SrMnNiP2 (I-4m2, #119) was studied in r2SCAN, where its phosphorus electric field gradient (Vzz) equals -1.91 ×10²¹ V/m² and its ηQ(P) equals 0.50. Within r2SCAN+rVV10, LaAcIn2Se4 (P2/m, #10) is found to have an energy above hull (E_hull) of 129 meV/atom, a cohesive energy (E_coh) of 4.54 eV per atom, a density of 5.84 g/cm³ and a formation energy with SOC of -1.517 eV per atom. Hf6CoBi2 (P-62m) was studied in r2SCAN, where its superconducting gap Δ equals 0.17 meV, its relative width of the superconducting gap distribution equals 62 %, its London magnetic penetration depth equals 75 nm, its coherence length ξ equals 310 nm, its γ (with electron-phonon mass enhancement) equals 18 mJ/(K² mol of formula units) and its electronic density of states N(EF) for both spin directions equals 0.54 per eV per atom. The (110) surface of Ca2LaCu (P4mm) (5.1 Å film) was studied in HISS+SOC (remark: doubtful: it includes the strain energy of another functional's geometry), where its surface formation energy equals 0.52 J m⁻². C14H13Cl2NO4 (P-1, #2) was studied in r2SCAN+rVV10 shifted to the HSE06 gap, where its direct absorption edge (α = 1 μm⁻¹) equals 5.15 eV, its theoretical absorption onset energy minus bandgap equals 0.01 eV, its direct absorption edge (α = 10 μm⁻¹) equals 5.16 eV, its direct absorption coefficient at 589 nm equals 0.00 per μm and its ideal solar cell efficiency η (thickness L = 0.5 μm, direct absorption) equals 0.0 %. Ca2RhIr3Sn4 (P-4m2, #115) was studied in r2SCAN, where its G equals 25.6 GPa, its elastic modulus (E) equals 71.5 GPa, its transverse contraction ratio equals 0.40, its density equals 9.56 g/cm³, its incompressibility K equals 116 GPa and its elastic anisotropy index Aᵁ equals 0.40. Within r2SCAN+rVV10 with HSE06 band edges, the As_S defect in NbS3 (P2_1/c, #14) (reduced coordinates (0.13, 0.07, 0.92), position 4e) is found to have a number of unpaired electrons in the +1 charge state of 0.00, a number of unpaired electrons in the 0 charge state of 1 and a number of unpaired electrons in the -1 charge state of 0.00. Within r2SCAN+rVV10, CaMgBi2 (P4/nmm, #129) is found to have a reflectivity for light of wavelength 450 nm of 48 %, a reflectivity for light of wavelength 550 nm of 39 %, a reflectivity for light of wavelength 633 nm of 31 % and a reflectivity for light of wavelength 650 nm of 30 %. ZrTa2Se6 (C2/m, #12) was studied in r2SCAN+rVV10, where its CIELAB lightness equals 68, its colour parameter a* equals 2, its CIE 1976 b* coordinate equals 22 and its CIELAB chroma C* equals 22. Within r2SCAN+rVV10, the Zr5Te6 (11-20) surface (P-3m1, #164) (top layer ZrTe2 (out of Zr3Te6), then Zr) is found to have a work function φ of 3.96 eV. Within HSE06 + SOC, the AlAs0.125Sb0.875/Zn0.5625Mg0.4375Te heterojunction, strained to Zn0.5625Mg0.4375Te (110) (remark: this method failed a lab check: barrier for electrons) is found to have a conduction band offset of the second layer with respect to the first layer of 0.142 eV. MoCr4In (F-43m) was studied in r2SCAN, where its Poisson's ratio from the Hill-averaged bulk and shear moduli equals 0.310, its vL (polycrystal) equals 6.476 km/s, its transverse wave speed cT in a polycrystalline solid equals 3.398 km/s and its Debye temperature from elastic constants equals 476.2 K. Within r2SCAN, Rh2ZnSn (Fm-3m, #225) is found to have a Rh 4d PDOS at EF (states/eV/Rh atom) of 0.74, a Zn 3d PDOS at EF (states/eV/Zn atom) of 0.005, a Sn 5s PDOS at EF (states/eV/Sn atom) of 0.022 and a Sn 5p PDOS at EF (states/eV/Sn atom) of 0.39. A (101) slab of bavsiite (BaVSi2O7) (top layer O, then O and V) was studied in r2SCAN+U, where its on-site magnetic moment μ of the outermost V atoms equals 0.70 Bohr magnetons. Within r2SCAN+D3(BJ), a sheet of Hf3Ta2Se10 (C2/m, #12) (layer number N = 1) is found to have a cleavage energy of 0.39 J m⁻². Within r2SCAN, Sc4Rh2Pt (R-3m, #166) is found to have a per-atom electron population of the occupied Sc(3d) states of 1.8, a band center ε_3d − EF of occupied Sc states of -2.15 eV, a per-atom electron population of the occupied Rh(4d) states of 8.5, a band center ε_4d − EF of occupied Rh states of -2.67 eV, a per-atom electron population of the occupied Pt(5d) states of 9.0 and a band center ε_5d − EF of occupied Pt states of -3.99 eV.